First-principles data

r²SCAN+rVV10 predicts that tetragonal Ca2Ge2Sb [#127] has a cell volume V (Z = 2) of 245.7 Å³.
r2SCAN gives rhombohedral KNa2LaI6 [#146] a volume of the unit cell (hexagonal axes, 30 atoms) of 1309 Å³ and a volume per atom of 43.63 Å³.
PET-OMat-S (machine-learned potential) predicts that cubic TbNiSb [#216] has a cell volume V of 258.2 Å³, a number of atoms in the cell of 12 and a volume per atom of 21.52 Å³.
rev-vdW-DF2 predicts that SnPt2S4Se2 [P3m1] has a unit cell volume of 186.0 Å³ and a number of formula units Z of 1.
r2SCAN predicts that hexagonal YCu2Sb [#194] has a volume of the unit cell of 149.9 Å³, a number of formula units Z of 2 and a volume per atom of 18.74 Å³.
r2SCAN gives orthorhombic LiSrFeAs2 [#66] a volume of the conventional unit cell (20 atoms) of 417.4 Å³.
r2SCAN gives Pt2AuIn2 [P4/mbm] a unit-cell volume of 185.5 Å³ and a number of atoms in the cell of 10.
r2SCAN predicts that monoclinic Cs2TlInCl4 [#10] has a cell volume of 301.1 Å³ and a number of atoms in the cell of 8.
GFN1-xTB (tight binding) gives ZrTi3O8 [P-4m2] a unit cell volume (12 atoms) of 131.5 Å³.
PBEsol predicts that Ta3Al5 [Pmmm] has a unit cell volume (8 atoms) of 127.9 Å³.
HSE06 gives tetragonal InAlWO6 [#102] a unit-cell volume of 195.1 Å³ and a number of atoms in the cell of 18.
LDA gives KBrF2 [P63/mmc] a unit-cell volume (8 atoms) of 173.3 Å³.
r2SCAN predicts that tetragonal NaDyO2 [#141] has a unit cell volume of 215.8 Å³ and a number of atoms in the cell of 16.
PBE predicts that monoclinic YScTa2O8 [#3] has a cell volume (Z = 1) of 148.4 Å³ and a volume per atom of 12.37 Å³.
PET-MAD-S 1.6 (machine-learned potential) gives monoclinic Cu2In3Sn2 [#12] a volume of the unit cell of 301.2 Å³ and a number of atoms in the cell of 14.
PBE predicts that cubic La5Co3Ga2 [#199] has a conventional cell volume (Z = 4) of 930.8 Å³ and a volume per atom of 23.27 Å³.